Computed values

We ran r2SCAN meta-GGA on Y8P3Se4S [R-3m] and found that its resistivity times mean free path along worst axis is 30.2 ×10⁻¹⁶ Ω m².

We ran r2SCAN meta-GGA on CaLa3Mg2 [P4/mmm] and found that its resistivity times mean free path along worst axis is 156 ×10⁻¹⁶ Ω m².

We ran r2SCAN meta-GGA on LiCu6Al6 [Immm] and found that its resistivity times mean free path along worst axis is 14.5 ×10⁻¹⁶ Ω m².

We ran r2SCAN meta-GGA on Sr2Pd4GeSi3 [P-4m2] and found that its resistivity times mean free path along worst axis is 36.5 ×10⁻¹⁶ Ω m².

We ran r2SCAN meta-GGA on La2AlSn8 [P4/mmm] and found that its resistivity times mean free path along worst axis is 18.1 ×10⁻¹⁶ Ω m².

We ran r2SCAN meta-GGA on Rh2WGa [P4/mmm] and found that its resistivity times mean free path along worst axis is 12.7 ×10⁻¹⁶ Ω m².

We ran r2SCAN meta-GGA on La2MgAg [P4/mmm] and found that its resistivity times mean free path along worst axis is 17.6 ×10⁻¹⁶ Ω m² and its spin polarisation of current is -15 %.

When Y5Mg4Pd2 [Pbam] is calculated with r2SCAN meta-GGA, the resistivity times mean free path along worst axis is 27.3 ×10⁻¹⁶ Ω m².

When FeRh2Pt6 [P42/mnm] is calculated with r2SCAN meta-GGA, the resistivity times mean free path along worst axis is 9.00 ×10⁻¹⁶ Ω m² and the spin polarisation of current is 25 %.

We ran r2SCAN meta-GGA on LaHfIn6 [P4/mmm] and found that its resistivity times mean free path along worst axis is 18.3 ×10⁻¹⁶ Ω m².

When NiPd8Au2 [P-1] is calculated with r2SCAN meta-GGA, the resistivity times mean free path along worst axis is 13.3 ×10⁻¹⁶ Ω m² and the spin polarisation of current is 41 %.

When CeEuN2 [R-3m] is calculated with r2SCAN meta-GGA, the resistivity times mean free path along worst axis is 127 ×10⁻¹⁶ Ω m² and the spin polarisation of current is 88 %.

When Y2Ag2Ge3 [Cmcm] is calculated with r2SCAN meta-GGA, the resistivity times mean free path along worst axis is 75.1 ×10⁻¹⁶ Ω m².

We ran r2SCAN meta-GGA on VMo11 [Immm] and found that its resistivity times mean free path along worst axis is 8.87 ×10⁻¹⁶ Ω m².

When Mn2Ni9Ir [P4/mmm] is calculated with r2SCAN meta-GGA, the resistivity times mean free path along worst axis is 13.7 ×10⁻¹⁶ Ω m² and the spin polarisation of current is 55 %.

When CaEuAu2In4 [Amm2] is calculated with r2SCAN meta-GGA, the resistivity times mean free path along worst axis is 28.3 ×10⁻¹⁶ Ω m².

When Hf2NbGe2 [P4/mbm] is calculated with r2SCAN meta-GGA, the resistivity times mean free path along worst axis is 22.0 ×10⁻¹⁶ Ω m².

We ran r2SCAN meta-GGA on ScCrRu2C [P4/mmm] and found that its resistivity times mean free path along worst axis is 40.8 ×10⁻¹⁶ Ω m².

When LaSn2 [Cmmm] is calculated with r2SCAN meta-GGA, the resistivity times mean free path along worst axis is 29.3 ×10⁻¹⁶ Ω m².

When Sc5Mg2Pt2In [P4/mbm] is calculated with r2SCAN meta-GGA, the resistivity times mean free path along worst axis is 31.7 ×10⁻¹⁶ Ω m².

When Tb2Mo3Si4 [P21/c] is calculated with r2SCAN meta-GGA, the resistivity times mean free path along worst axis is 57.5 ×10⁻¹⁶ Ω m².

When La2Rh6Sb [C2/m] is calculated with r2SCAN meta-GGA, the resistivity times mean free path along worst axis is 34.3 ×10⁻¹⁶ Ω m².

When La2Rh3Ge [R-3m] is calculated with r2SCAN meta-GGA, the resistivity times mean free path along worst axis is 16.9 ×10⁻¹⁶ Ω m².

We ran r2SCAN meta-GGA on Ag8Zn4Ga [C2/m] and found that its resistivity times mean free path along worst axis is 11.2 ×10⁻¹⁶ Ω m².